When Rb3K2LiSb2 in R-3m, #166 is calculated with PBEsol, the volume of the conventional unit cell (hexagonal axes) is 926.5 Å³ and the number of formula units Z is 3.
When Pd7AlGe2 in I4/mmm, #139 is calculated with r²SCAN, the unit cell volume (20 atoms) is 312.7 Å³ and the volume per atom is 15.64 Å³.